Simulation summary

Crystal & Symmetry & Method & Result \\
\hline
Ag2BeSnS4 & I-42m & r2SCAN+rVV10 & cell volume (16 atoms) 333.4 Å³; volume per atom 20.84 Å³ \\
FO6P2Sb & No. 15 & r2SCAN+rVV10 & cell volume (40 atoms) 586.4 Å³ \\
SnSe2O6 & Pa-3 & PET-MAD-S 1.6 (machine-learned potential) & cell volume 553.9 Å³; number of formula units Z 4 \\
Sn3Ge3N8 & P-6 & PET-OMAD-S+D3(BJ) (machine-learned potential) & cell volume 191.6 Å³; number of formula units Z 1; volume per atom 13.68 Å³ \\
AlBr4Hg & No. 2 & r2SCAN+rVV10 & cell volume (Z = 2) 368.3 Å³; volume per atom 30.69 Å³ \\
BiMn2O6 & No. 162 & DFT-r2SCAN & cell volume 100.1 Å³; number of atoms in the cell 9 \\
TmAgSi & P-62m & DFT-r2SCAN & cell volume 172.8 Å³; number of formula units Z 3 \\
AsBiNbTa & No. 7 & HISS & cell volume 157.6 Å³; number of atoms in the cell 8 \\
copper indium telluride & No. 122 & DFT-r2SCAN & cell volume 485.0 Å³; number of formula units Z 4 \\
Al2GaIr6Zn3 & No. 65 & DFT-PBEsol & cell volume (24 atoms) 321.5 Å³ \\
O9P2Sn2 & No. 12 & DFT-r2SCAN & cell volume (Z = 4) 643.2 Å³ \\
Ag3Te2 & No. 129 & DFT-r2SCAN & cell volume (10 atoms) 243.6 Å³ \\
Ag5NiSn2 & No. 160 & DFT-HSE06 & cell volume (hexagonal axes, 24 atoms) 430.0 Å³; volume per atom 17.92 Å³ \\
Sn6TeSe5 & C2/m & r2SCAN+rVV10 & cell volume 661.4 Å³; number of formula units Z 2 \\
CuNi9Pt2 & No. 123 & DFT-r2SCAN & cell volume 138.0 Å³; number of atoms in the cell 12 \\
Ag3Cl6Sc & No. 148 & DFT-HSE06 & cell volume (hexagonal axes) 729.6 Å³; number of formula units Z 3 \\